Calculated properties

We ran rVV10 on ZrTi2S3Se3 [P3m1] and found that its average DOS within approximately ±0.2 eV of the Fermi level is 0.208 states/eV per atom.
We ran Boltzmann equation in r2SCAN on Mg5Sn3C2N10 [R-3m] (temperature: 300) and found that its orientation-averaged phonon thermal conductivity at 300 K from r²SCAN Boltzmann transport calculations is 11.83 W/(m K), its r2SCAN BTE phonon thermal conductivity κph in the direction of poorest heat conduction at 300 K is 6.00 W/(m K), its highest-to-lowest directional ratio of lattice thermal conductivity κl at 300 K obtained by solving the BTE with r2SCAN force constants is 2.46, its average phonon linewidth-to-frequency ratio at 300 K from the Boltzmann transport equation with r2SCAN is 1.85 % and its proportion of κL due to wave-like phonon tunnelling at 300 K (Boltzmann equation, r2SCAN) is 4.20 %.
When FeCuSb2 [P-3m1] is calculated with r2SCAN, the C_abs/V of a small sphere in water (400–700 nm) is 14 μm²/μm³ and the C_abs/V of a small sphere in water (700–1350 nm) is 3.9 μm²/μm³.
We ran r2SCAN on Sn2Pt9Cr [P4/mmm] and found that its density of states at the Fermi level with spin-orbit coupling is 0.84 per eV per atom.
When half-Heusler BiCoZr (temperature: 900, bands: hse06, carriers: holes, doping: 19) is calculated with AMSET without the carriers' screening of phonons (r2SCAN's bands fitted to HSE06's, with spin-orbit coupling), the Seebeck coefficient calculated with AMSET at 900 K and a hole concentration of 10¹⁹ cm⁻³ is 535 uV/K, the AMSET-calculated p-type power factor maximized over carrier concentration at 900 K is 58.1 μW/(cm K²), the maximum p-type power factor along the best axis at 900 K from AMSET is 58.1 μW/(cm K²), the p-type power factor anisotropy at 900 K (AMSET, best-axis peak over worst-axis value at the same doping) is 1.0 and the dimensionless figure of merit at 900 K, optimized over hole concentration, for an assumed phonon thermal conductivity is 1.75.
We ran MACE-MPA-0 (machine-learned potential) on RhIr3 [P63/mmc] and found that its V/N is 14.3 Å³/atom.
We ran r2SCAN+U on KCoPO4·H2O [Pc] and found that its specific heat at constant volume at 298 K is 0.745 kJ/(kg K).
We ran r2SCAN+rVV10 on C12H9Cl4NO2 [P-1] and found that its mean atoms-in-molecules (AIM) charge on C is 0.35 e, its mean atoms-in-molecules (AIM) charge on H is 0.02 e, its mean atoms-in-molecules (AIM) charge on O is -1.19 e, its mean atoms-in-molecules (AIM) charge on N is -1.28 e and its mean atoms-in-molecules (AIM) charge on Cl is -0.16 e.
When V2CrBaO8 [P-3m1] (on the lattice of BaMoV2O8) is calculated with PBEsol, the net spin moment is 0.17 Bohr magnetons per atom.
When antisite Cd on the Al sublattice in defect chalcopyrite Al2CdTe4 (site 2c at 0 0.5 0.25) is calculated with r2SCAN+rVV10 with HSE06 band edges (remark: further charges may be stable), the zero-phonon energy for electron capture at a centre of charge 0 is 2.12 eV, the Franck–Condon shift for electron capture at charge 0 is 0.26 eV, the average phonon energy for electron capture in charge state 0 is 18 meV, the lower bound on the Huang–Rhys factor S for electron capture in charge state 0 is 14.4, the classical barrier height Eb for radiationless electron capture at defect charge 0 is 3.38 eV and the peak photon energy emitted if electron capture by the 0 charge state is radiative is 1.86 eV.
When strontium diselenite [P-1] is calculated with r2SCAN shifted to the HSE06 gap, the direct optical absorption onset E_onset at 1 μm⁻¹ is 4.80 eV, the calculated absorption onset energy minus bandgap is 0.06 eV, the direct optical absorption onset E_onset at 10 μm⁻¹ is 5.00 eV, the optical absorption coefficient for vertical transitions at a wavelength of 589 nm is 0.00 per μm and the limiting efficiency of a 0.5-micrometre-thick solar cell based on the direct absorption spectrum is 0.0 %.
When Cu4Si [I4/m] is calculated with r2SCAN, the average Bader volume of Cu is 11.2 Å^3 and the average Bader volume of Si is 13.2 Å^3.
We ran r2SCAN+SOC on free holes in Ti2CaO5 [C2] (remark: The holes are so heavy that they may hop rather than move in bands, which the calculation assumes) and found that its 900 K Seebeck coefficient when doped to 1e+18 carriers per cubic centimeter is 763 uV/K, its 900 K Seebeck coefficient when doped to 1e+19 carriers per cubic centimeter is 565 uV/K, its 900 K Seebeck coefficient when doped to 1e+20 carriers per cubic centimeter is 366 uV/K and its 900 K Seebeck coefficient when doped to 1e+21 carriers per cubic centimeter is 160 uV/K.
When SnLi2Cs2Cl6 [C2/m] is calculated with r2SCAN+rVV10, the V/N is 30.6 Å³/atom.
We ran r2SCAN+rVV10 on tetragonal scheelite BVO [I41/a] and found that its bulk modulus K is 145 GPa. Experiment gives BiVO4 (C2/c) a bulk modulus of 150 GPa.
We ran r2SCAN+U on ZrMnO3 [R-3] (temperature: 300) (remark: without scattering by spins) and found that its r2SCAN+U Boltzmann-transport lattice thermal conductivity κl along the highest-κ direction at 300 K is 6.79 W/(m K), its average lattice thermal conductivity of the isotopically pure crystal at 300 K (BTE, r2SCAN+U) is 6.50 W/(m K), its a-axis lattice thermal conductivity κ_lat at 300 K (r2SCAN+U, phonon BTE) is 6.79 W/(m K), its b-axis κL at 300 K from the phonon BTE with r2SCAN+U is 6.79 W/(m K) and its lattice thermal conductivity along the c axis at 300 K (BTE, r2SCAN+U) is 5.83 W/(m K).
When Cu2ZrS3 [C2/m] is calculated with HSE06+SOC, the intrinsic carrier concentration ni at T = 900 K is 4.3e+16 cm⁻³.
When Sc4TiRh5 [P4/mmm] is calculated with r2SCAN, the shear modulus μ is 50.5 GPa, the Young's modulus E is 137 GPa, the Poisson ratio (ν) is 0.35, the mass per unit volume is 7.61 g/cm³, the bulk modulus −V(∂P/∂V) is 155 GPa and the universal anisotropy index A^U is 0.17.
When TaYSrBaO6 [P42/n] is calculated with DD-RSH-CAM with spin-orbit coupling, the calculated DD-RSH-CAM minimum direct gap minus fundamental gap is 0.00 eV.
We ran PET-OMat-S (machine-learned potential) on Al2CoNi2MnTi2 [P-4m2] and found that its Voigt–Reuss–Hill shear modulus is 79.95 GPa, its modulus of elasticity (Hill average) is 207.7 GPa, its elastic stiffness coefficient c11 is 290.6 GPa, its elastic stiffness coefficient c12 is 88.60 GPa, its elastic stiffness coefficient c13 is 135.5 GPa and its elastic stiffness coefficient c33 is 246.4 GPa.
We ran r2SCAN on Mn substituting for Sn (site 1 of 2) in SnGe [P-4m2] (1 in 16) and found that its substitution energy is 0.83 eV.
When In2CuAgSe4 [I-4] (+4.5% shear strain between [001] and [100]) is calculated with optPBE-vdW, the min. optical phonon freq. at Γ (imag. as negative) is 34.24 cm^-1.
We ran r2SCAN+rVV10 on C13H11BrO2 [P21] and found that its 2p orbital population per C atom (occupied states) is 2.7, its band center ε_2p − E_VBM of occupied C states is -5.25 eV, its 1s orbital population per H atom (occupied states) is 0.7, its band center ε_1s − E_VBM of occupied H states is -5.61 eV, its 2p orbital population per O atom (occupied states) is 4.5 and its band center ε_2p − E_VBM of occupied O states is -4.20 eV.
When Al incorporated on the Zn sublattice in Be3ZnRbF9 [P-6c2] (in the growth that favours it most) is calculated with r2SCAN with HSE06 band edges (remark: further charges may be stable), the formation energy (charge +1, Fermi level at VBM) is -5.17 eV.